Formula, Space group, Theory, Result
NaRb3, "Fm-3m, no. 225", PET-OMat-S (machine-learned potential), unit-cell volume 1194 Å³; number of atoms in the cell 16
SnHfSrBaO6, "Pmmm, no. 47", DFT-PBE, unit-cell volume (Z = 1) 143.3 Å³
SnTiSrBaO6, "Pmmm, no. 47", DFT (LDA), unit-cell volume (Z = 1) 126.7 Å³; volume per atom 12.67 Å³
KAg2AsO4, I-42m, DFT-r2SCAN, unit-cell volume (16 atoms) 244.6 Å³; volume per atom 15.29 Å³
Pb2CsClF4, "R-3m, no. 166", r2SCAN+rVV10, unit-cell volume (hexagonal axes) 544.8 Å³; number of formula units Z 3
NbSiC2, "P3m1, no. 156", PET-MAD-S 1.6 (machine-learned potential), unit-cell volume (8 atoms) 98.18 Å³
rutile IrO2, -, SevenNet-0 (machine-learned potential), unit-cell volume (Z = 2) 65.98 Å³
AgMnSe2, P-3m1, CHGNet 0.3.0 (machine-learned potential), unit-cell volume 83.37 Å³; number of formula units Z 1; volume per atom 20.84 Å³
AlAgMg2S4, "Fmm2, no. 42", DFT-PBEsol, unit-cell volume 690.9 Å³; number of atoms in the cell 32; volume per atom 21.59 Å³
In3Te4, R-3m, BEEF-vdW, unit-cell volume (hexagonal axes) 703.9 Å³; number of formula units Z 3
Sr4SnN4, P-1, r2SCAN+U, unit-cell volume 347.9 Å³; number of atoms in the cell 18
Mg3In2Cl8, P63mc, DFT-HSE06, unit-cell volume (Z = 2) 772.2 Å³; volume per atom 29.70 Å³